AuSbO$_{4}$ [No. 9] by r²SCAN shifted to the HSE06 gap => theoretical absorption onset energy minus bandgap 0.24 eV, direct absorption onset at α = 10 μm⁻¹ 2.26 eV, α at 589 nm (direct transitions only) 1.5 per μm, limiting efficiency of a 0.5-micrometre-thick solar cell based on the direct absorption spectrum 19.0 %
Ca$_{2}$MnO$_{4}$ [No. 139] by r2SCAN => total magnetic moment per atom 0.00 μ_B/atom
C$_{4}$Cl$_{3}$CoO$_{4}$Pb [No. 146] by r²SCAN+D3(BJ) => m$_{e}$* 2.34 m_0
Cs$_{3}$Ba$_{2}$NpS$_{6}$ [No. 12] by r²SCAN+rVV10 => nearest-neighbour bond length d(Np–S) 2.65 Å, nearest-neighbour bond length d(Ba–S) 3.14 Å, nearest-neighbour bond length d(Cs–S) 3.43 Å
AlCrTiO$_{6}$ [No. 102] by r²SCAN+U => total magnetic moment per atom 0.11 μ_B/atom
MgInGa$_{6}$ [No. 25] by r2SCAN => plasma energy 7.02 eV, r.m.s. Fermi speed 10.3 ×10⁵ m/s, ρλ 10.9 ×10⁻¹⁶ Ω m², min. plasma freq. 5.66 eV, plasma frequency along the direction where it is highest 8.07 eV, product of resistivity and electron mean free path along the most favourable axis 8.72 ×10⁻¹⁶ Ω m²
MoPt2-type WPt$_{2}$, In incorporated on the W sublattice (InW), 1 in 9 by HSE12s => electronic density of states near the Fermi level (within about 0.4 eV) 0.403 states/eV per atom
Zn$_{5}$Cu$_{4}$ [No. 139], at 12 GPa by PBEsol => softest optical mode frequency at q = 0 (negative if unstable) 122.4 cm⁻¹